First-principles data

[r2SCAN meta-GGA] Ni5Hf (Cmmm, #65), (100)-plane biaxial strain: +3%: d_max from Hf to its first coordination shell = 2.687 Å, (100) out-of-plane strain = -3.658 %